At the r2SCAN+rVV10 level, C13H14Cl2SiZr [P-1] shows a V/N of 10.7 Å^3/atom. According to r2SCAN+rVV10, Li2MgI2Br2 [Cmmm] has a splitting of the top two valence bands of 0.00 eV. According to r2SCAN+U shifted to the HSE06 gap, CrV(P2O7)2 [P1] has a refractive index at 51° from [001] at a wavelength of 589 nm of 2.30, a 589 nm refractive index along an indicatrix axis inclined at 33° to a of 2.37 and a refractive index at 40° from [001] at a wavelength of 589 nm of 2.68. At the r2SCAN level, Y3InO6 [R-3] shows a V/N of 14.5 Å^3/atom. According to r2SCAN, Sc4Pt3 [R-3m] has an E_form of -1.20 eV atom⁻¹. According to r2SCAN+rVV10, the aluminum(111)–single-layer α-In2Se3 (octahedral indium down) interface has a rigid work of separation of 0.782 J/m^2, an interfacial separation d_int of 2.581 Å and a WF of the contact of 4.081 eV. At the r2SCAN shifted to the HSE06 gap level, NaGdTiO4 [P4/nmm] shows a static index of refraction (electronic only) of 2.00, an ion-clamped dielectric constant of 4.02, a 589 nm refractive index of 2.05, an optical birefringence (λ → ∞) of 0.065, a double refraction for 589 nm light of 0.063 and an Abbe number Vd of 33. According to r2SCAN+rVV10, Pnnm CrB4(101) on F-43m ZnS(100) has a smallest cross-interface atomic separation of 1.85 Å and an interfacial dipole shift of -1.51 eV. According to HSE06, the (001) surface of Cs4PtO4 [I4/m] (8.8 Å film) has a calculated bandgap energy of 1.11 eV. At the r2SCAN+rVV10 shifted to the HSE06 gap level, Na2Ag2CaBr6 [C2/m] shows a static index of refraction (electronic only) of 1.87, an ion-clamped dielectric constant of 3.49, a 589 nm refractive index of 1.91, an optical birefringence (λ → ∞) of 0.008, a double refraction for 589 nm light of 0.009 and an Abbe number Vd of 30. At the r2SCAN+rVV10 level, Rb5SbO4Cl2 [Amm2] shows an electron effective mass of 0.56 mₑ. At the r2SCAN level, BiNb2O6 [C2/m] shows a density of states at the Fermi energy including spin-orbit interaction of 0.23 per eV per atom.